DFT results

TaZn$_{2}$Y$_{2}$N$_{5}$ (space group R$\bar{3}$m, rhombohedral) by r2SCAN -> volume of the conventional unit cell (hexagonal axes) 375.9 Å³, number of formula units Z 3, volume per atom 12.53 Å³